## GeSc2Te4 (I-4m2)
HSE06 results
conventional cell volume: 404.5 Å³
number of atoms in the cell: 14

## ZnIn2SiO6 (P-6m2)
PBEsol results
conventional cell volume: 115.6 Å³
number of formula units Z: 1

## scheelite-type strontium molybdate (I4_1/a)
r²SCAN+U results
conventional cell volume (24 atoms): 351.1 Å³
volume per atom: 14.63 Å³

## HfCo8 (I4/mmm)
MACE-MPA-0 (machine-learned potential) results
conventional cell volume: 214.2 Å³
number of atoms in the cell: 18

## YPt2Cu (I4/mmm)
r2SCAN results
conventional cell volume: 135.4 Å³
number of atoms in the cell: 8
volume per atom: 16.93 Å³

## Te2Se (C2)
r²SCAN+rVV10 results
conventional cell volume (Z = 2): 188.2 Å³

## Cr3Fe (Pm-3n)
HSEsol results
remark: doubtful
conventional cell volume: 84.16 Å³
number of atoms in the cell: 8

## TlRu(SO4)2 (C2/m)
r2SCAN results
conventional cell volume (24 atoms): 345.1 Å³

## full-Heusler Co2MnGe
r²SCAN+D4 results
conventional cell volume: 182.2 Å³
number of formula units Z: 4

## CaAgBi (Pnma)
SevenNet-l3i5 (machine-learned potential) results
conventional cell volume (12 atoms): 327.5 Å³

## tin selenohypodiphosphate (Sn2P2Se6) (P2_1/c)
PBE0 results
conventional cell volume (Z = 2): 540.8 Å³
volume per atom: 27.04 Å³

## FeB-type zirconium monosilicide
PET-OMat-S (machine-learned potential) results
conventional cell volume (8 atoms): 141.8 Å³

## Ga2SiS (I-42d)
HSE06 results
conventional cell volume (16 atoms): 347.4 Å³

## RbO3Br (R3m)
WC results
conventional cell volume (hexagonal axes): 253.6 Å³
number of atoms in the cell: 15
volume per atom: 16.91 Å³

## strontium manganate(VI) (SrMnO4) (P2_1/c)
r²SCAN+U results
conventional cell volume (24 atoms): 341.8 Å³
volume per atom: 14.24 Å³

## ordered BaMg0.75Cd0.25 (Im-3m)
HSE06 results
conventional cell volume: 664.4 Å³
number of atoms in the cell: 16
volume per atom: 41.52 Å³

## Ta4Fe2Al (P6/mmm)
r2SCAN results
conventional cell volume (Z = 3): 326.3 Å³

## NbV3C4 (Pm-3m)
PET-OMat-S (machine-learned potential) results
conventional cell volume (Z = 1): 77.72 Å³

## WFe3Ni12 (P4/mmm)
r2SCAN results
conventional cell volume: 177.0 Å³
number of atoms in the cell: 16

## ordered Hf0.75Zr1.25Au2In (Amm2)
r²SCAN+rVV10 results
conventional cell volume (40 atoms): 797.1 Å³

## Ge2TeSeS2 (C2)
r²SCAN+rVV10 results
conventional cell volume: 327.6 Å³
number of formula units Z: 2

## Li3SbTe4 (I-42m)
MACE-MPA-0 (machine-learned potential) results
conventional cell volume: 519.3 Å³
number of atoms in the cell: 16

## KLaHfSnO6 (P4mm)
PBEsol results
conventional cell volume (Z = 1): 134.8 Å³

## Pb2CdSnSe4 (R3m)
r2SCAN results
conventional cell volume (hexagonal axes): 653.9 Å³
number of atoms in the cell: 24
volume per atom: 27.25 Å³